Calculated properties

With r²SCAN, we obtain for ScGa7N8 (Cm) a high-frequency dielectric constant ε∞ (r2SCAN) of 5.61.
With r²SCAN, we obtain for famatinite-type Ga0.75Al0.25As a high-frequency dielectric constant ε∞ (r2SCAN) of 10.43.
With r²SCAN, we obtain for Ba2S3 (No. 15) a high-frequency dielectric constant ε∞ (r2SCAN) of 4.76.
Calculations on Pb3MoO6 (No. 15) with r²SCAN yield a high-frequency dielectric constant ε∞ (r2SCAN) of 5.78.
With r²SCAN, we obtain for ordered Hf0.5Zr0.5O2 (No. 14) a high-frequency dielectric constant ε∞ (r2SCAN) of 4.52.
With r²SCAN, we obtain for MoTe3O9 (No. 148) a high-frequency dielectric constant ε∞ (r2SCAN) of 5.26.
With r²SCAN, we obtain for MgIn3SnP5 (No. 20) a high-frequency dielectric constant ε∞ (r2SCAN) of 9.00.
With r²SCAN, we obtain for SrSiF6 (No. 166) a high-frequency dielectric constant ε∞ (r2SCAN) of 2.12.
With r²SCAN, we obtain for MgGa2O4 (No. 91) a high-frequency dielectric constant ε∞ (r2SCAN) of 3.57.
With r²SCAN, we obtain for Cs2TeSeS (Cc) a high-frequency dielectric constant ε∞ (r2SCAN) of 5.22.
With r²SCAN, we obtain for ordered BaZr0.5Ti0.5S3 (No. 8) a high-frequency dielectric constant ε∞ (r2SCAN) of 8.36.
With r²SCAN, we obtain for Zn2Al3Sb3Te2 (No. 5) a high-frequency dielectric constant ε∞ (r2SCAN) of 9.44.